First-principles data

DFT (r2SCAN) gives Ni4TlY (F-43m) a unit cell volume (24 atoms) of 346.6 Å³ and a volume per atom of 14.44 Å³.
DFT (PBE) gives GeO4Sn (Pnc2) a unit cell volume (12 atoms) of 131.6 Å³.
bond-order (force field) predicts that CdTe2Zn (P-4m2) has a unit cell volume of 122.5 Å³, a number of formula units Z of 1 and a volume per atom of 30.61 Å³.
hybrid DFT (HSE06) predicts that AlB2GaSb4 (Amm2) has a unit cell volume of 370.6 Å³, a number of formula units Z of 2 and a volume per atom of 23.16 Å³.
DFT (PBEsol) gives CdO6Zn5 (P3m1) a unit cell volume (Z = 1) of 149.3 Å³.
PET-OMat-S (machine-learned potential) predicts that Pd3Pt2Ni3 (R3m) has a unit cell volume (hexagonal axes) of 333.2 Å³ and a number of atoms in the cell of 24.
hybrid DFT (HSE06) predicts that AgH5Rb4 (R-3m) has a unit cell volume (hexagonal axes) of 671.9 Å³ and a number of formula units Z of 3.
MS2 gives GaMgPd2 (Fm-3m) a unit cell volume of 235.1 Å³ and a number of atoms in the cell of 16.
DFT (r2SCAN) predicts that MgCd4S3Te2 (Cm) has a unit cell volume of 575.7 Å³ and a number of atoms in the cell of 20.
DFT (r2SCAN) predicts that Cu7Al6 (R-3m) has a unit cell volume (hexagonal axes) of 514.9 Å³, a number of atoms in the cell of 39 and a volume per atom of 13.20 Å³.
DFT (r2SCAN) predicts that ZrNiPd (C2/m) has a unit cell volume (Z = 4) of 189.0 Å³.
PET-OMAD-S (machine-learned potential) predicts that Ga2PtSiSr (I4mm) has a unit cell volume (10 atoms) of 194.4 Å³.
DFT (r2SCAN) predicts that Ba2In4GaSn3 (P-4m2) has a unit cell volume of 305.7 Å³ and a number of atoms in the cell of 10.
rSCAN gives Ba2BrNaO6 (Fm-3m) a unit cell volume (Z = 4) of 545.5 Å³.
r2SCAN+D3(BJ) predicts that AlBP2 (P-6m2) (remark: doubtful: it relaxed to a cell whose proportions differ from the given one's by over 8%) has a unit cell volume (4 atoms) of 83.69 Å³.
DFT (r2SCAN) gives AsO4Sc (Cmcm) a unit cell volume (24 atoms) of 335.5 Å³.